First-principles data

| formula | symmetry | method | mean interband ε2 from 800 to 2500 nm |
|---|---|---|---|
| PbSr | Cmcm, no. 63 | DFT (r2SCAN) | 6.1 |